Computed values

## orthorhombic Cu$_2$BaS$_2$, electrons in the conduction band
HSE06 + spin-orbit coupling results
Seebeck coefficient at 600 K (doping 1e+18 per cm³): -613 μV/K
Seebeck coefficient at 600 K (doping 1e+19 per cm³): -415 μV/K
Seebeck coefficient at 600 K (doping 1e+20 per cm³): -221 μV/K
Seebeck coefficient at 600 K (doping 1e+21 per cm³): -61 μV/K